Computed values

TiNbMoZn in P4mm by BEEF-vdW => computed electronic band gap 0.0 eV
TaMoN in P4/nmm, substitutional As impurity at the N site (As_N), dopant: As, 25% by HISS+SOC => electronic density of states near the Fermi level (within about 0.4 eV) 0.286 states/eV per atom
CaLa5Ga3 in P6_3/mcm by DFT-r2SCAN => DOS(EF) 0.84 per eV per atom
PtSn2/AlSb (001) interface by r2SCAN with HSE06 band edges (remark: this method failed its lab check) => Schottky barrier height for electrons 0.80 eV, Schottky barrier height for holes 0.78 eV
Cs5Nb2S4Cl9 in Immm, at T = 300 K by r2SCAN+rVV10 => cubic anharmonic force as a percentage of the harmonic force at classical thermal displacements 20, four-phonon scattering as a percentage of all scattering of heat-carrying phonons 11, off-diagonal contribution to lattice thermal conductivity in percent 15
Cu2ZnTiS2Se2 in Fmm2 by MS0 (remark: doubtful: it includes the strain energy of another functional's geometry) => enthalpy of formation -0.7 eV atom⁻¹
gray As in R-3m by PBEsol+D3(BJ) => electronic density of states near the Fermi level (within about 0.2 eV) 0.106 states/eV per atom
melilite-type Gd2Be2GeO7 by DFT-HSE06 => computed electronic band gap 6.3 eV